Simulation summary

r²SCAN predicts that Ge₅Se₆Sn (space group #10) has an average of the 6 shortest interatomic distances from the Se site of 2.845 Å.